First-principles data

Ba₃BeN₂O in P4/mmm, tetragonal
functional: DFT-r2SCAN
volume of the unit cell: 144.6 Å³
number of atoms in the cell: 7

Cs3LiGe4 in Pnma
functional: DFT-r2SCAN
volume of the unit cell (32 atoms): 1140 Å³

β-CuCl
functional: GFN1-xTB (tight binding)
volume of the unit cell (4 atoms): 83.66 Å³
volume per atom: 20.91 Å³

γ-Si₃N₄
functional: DFT-PBEsol
volume of the unit cell: 464.8 Å³
number of atoms in the cell: 56

RuAl₂ in I4/mmm, tetragonal
functional: DFT-PBEsol
volume of the unit cell: 82.10 Å³
number of atoms in the cell: 6
volume per atom: 13.68 Å³

InGaAlSb3 in Pm
functional: DFT-PBEsol
volume of the unit cell (12 atoms): 318.9 Å³
volume per atom: 26.58 Å³

Na₂PdF₄ in P2₁/c, monoclinic
functional: DFT-r2SCAN
volume of the unit cell (Z = 2): 190.8 Å³
volume per atom: 13.63 Å³

HfPb₂ in Cmcm, orthorhombic
functional: DFT-r2SCAN
volume of the unit cell (Z = 4): 300.5 Å³

RbLuHfO4 in R3m
functional: HSEsol
volume of the unit cell (hexagonal axes, Z = 3): 290.8 Å³

Ir₃PdCu₂ in P4mm, tetragonal
functional: SevenNet-l3i5 (machine-learned potential)
volume of the unit cell: 83.94 Å³
number of formula units Z: 1
volume per atom: 13.99 Å³

Rb₂PtAs₂ in Cmcm, orthorhombic
functional: DFT-PBE
volume of the unit cell (20 atoms): 642.4 Å³

Y₃Pt₂Si₃ in Cmcm, orthorhombic
functional: MACE-MPA-0 (machine-learned potential)
volume of the unit cell (32 atoms): 631.8 Å³

CoAgAl₆ in P6̄m2, hexagonal
functional: EAM (force field)
volume of the unit cell: 142.2 Å³
number of atoms in the cell: 8

SrAl₂Ge₂ in P3̄m1, trigonal
functional: MACE-MPA-0 (machine-learned potential)
volume of the unit cell (Z = 1): 117.1 Å³
volume per atom: 23.42 Å³

CdTiO₃ in Pnma, orthorhombic
functional: DFT-HSE06
volume of the unit cell: 218.0 Å³
number of atoms in the cell: 20

B1 InSe
functional: SevenNet-l3i5 (machine-learned potential)
volume of the unit cell: 209.1 Å³
number of formula units Z: 4
volume per atom: 26.14 Å³